Computed values

crystal & symmetry & method & n(E ⊥ c) at 589 nm & refractive index for 589 nm light polarised parallel to the c-axis \\
\hline
Na2CaCeF8 (sodium calcium cerium fluoride) & #119 & r2SCAN shifted to the HSE06 gap & 1.55 & 1.56 \\